{"compound": "intermetallic TiIr2", "space_group": "C2/m", "method": "HSE06", "cell volume V [Å³]": 172.3, "number of formula units Z": 4, "volume per atom [Å³]": 14.36}
{"compound": "intermetallic WCu3", "space_group": "Pm-3m", "method": "N12", "remark": "doubtful", "cell volume V [Å³]": 51.63, "number of formula units Z": 1}